First-principles data

Calculations on the Pb-Sn-Bi compound PbSnBi2 (space group R3m) with PBE+D3(BJ) yield a unit cell volume (hexagonal axes, 12 atoms) of 514.5 Å³ and a volume per atom of 42.87 Å³.

With r2SCAN meta-GGA, we obtain for Pt2CuB (space group Pnma) a conventional cell volume of 199.7 Å³ and a number of atoms in the cell of 16.

Calculations on Y2Ni4RhGe3 (yttrium nickel rhodium germanide) (space group P-4m2) with r2SCAN meta-GGA yield a volume of the unit cell of 157.1 Å³ and a number of atoms in the cell of 10.

Calculations on Sn5Ge2Si5 (space group Pmm2) with GFN1-xTB (tight binding) yield a volume of the conventional unit cell (12 atoms) of 317.5 Å³ and a volume per atom of 26.46 Å³.

Calculations on monoclinic lanthanum dititanate with BEEF-vdW yield a unit cell volume (44 atoms) of 580.4 Å³.

With r2SCAN meta-GGA, we obtain for WVN (tungsten vanadium nitride) (space group C2/m) a volume of the unit cell (12 atoms) of 135.2 Å³.

With DFT (PBE), we obtain for ordered In0.5Al0.5N (space group Pna21) a volume of the conventional unit cell (16 atoms) of 208.5 Å³.

Calculations on Ga3SbPAs (space group P3m1) with DFT (PBE) yield a unit cell volume (6 atoms) of 148.7 Å³ and a volume per atom of 24.78 Å³.